First-principles data

Gd₂Ru₃Pt (R-3m, no. 166) was studied in HSE06 (remark: another spin order may be lower), where its magnetic moment per formula unit equals 13.56 μB.

Ni₂VPO₇ (Cm, no. 8) was studied in PBEsol+U (remark: other calculations of this phase find no net moment), where its magnetic moment per formula unit equals 4.00 μB.

Ti₂ON (P4/mmm, no. 123) was studied in r²SCAN, where its magnetic moment per formula unit equals 0.00 μB.

Within r2SCAN+rVV10, FrAmPo₂ (R-3m, no. 166) is found to have a magnetic moment per formula unit of 0.00 μB.